Formula & Symmetry & Method & Enthalpy of formation [eV per atom] \\
\hline
TaW3Mo16N10 & Imm2 & r2SCAN & -0.33 \\
F5 Li1 Na1 Tl1 & #15 & r2SCAN & -2.53 \\